Calculated properties

RhCo (P3m1) by DFT-PBE (remark: another spin order may be lower) → total magnetization 2.18 μB per formula unit
KOH·4H2O (Amm2) by r2SCAN+rVV10 → net magnetic moment 0.00 μB per formula unit
trigonal MnAs₂O₆ (P3̄1m) by DFT-HSE06 (remark: other calculations of this phase find no net moment) → net moment per formula unit 5.00 μB
tetragonal VCrIr₆ (P4/mmm) by revTPSS (remark: another spin order may be lower) → magnetic moment per formula unit 1.53 μB